DFT results

crystal, space group, case, theory, remark, result
MnAm(SeO3)2Cl, #2, -, r2SCAN+U, -, V/N 16.2 Å^3/atom
Pd6Ag3Sb, P21/m, -, r²SCAN, -, electronic density of states N(EF) with SO coupling 0.32 per eV per atom
ScNbV4, #216, -, PET-OMAD-S (machine-learned potential), -, lowest zone-center optical phonon frequency (negative if imaginary) 101.7 cm-1
HfO2 (hafnia), #31, at T = 300 K, r²SCAN, -, percentage ratio of third-order to harmonic forces under classical thermal sampling 12; four-phonon scattering as a percentage of all scattering of heat-carrying phonons 4; 100 × κC/(κP + κC) 2
TmHO, #216, -, r²SCAN, -, formation energy per atom -2.57 eV/atom
Hf2MoAu, #225, -, MACE-MPA-0 (machine-learned potential), -, lowest zone-center optical phonon frequency (negative if imaginary) 113.8 cm-1
LuSbO4, #13, -, PBEsol, -, calculated VBM–CBM gap 2.28 eV
Nb8Au, #139, -, r²SCAN, -, width of the energy range where the principal components of Re ε differ in sign 0.00 eV; absorptive part ε2 of the interband dielectric function averaged from 800 to 2500 nm 70
C11H16BrClNOPt, #2, -, r2SCAN+rVV10, -, "calculated smallest direct band-gap energy Eg,dir 2.64 eV; calculated band gap with SOC 2.41 eV"
ScPb, #63, -, HSE06, -, V/N 25.1 Å^3/atom
Na2SrSiO4, #121, -, AM05, doubtful: it includes the strain energy of another functional's geometry, formation energy per atom -2.40 eV/atom
VNiRhIr, Pmmm, -, r2SCAN + spin-orbit coupling, -, net spin magnetization 0.14 T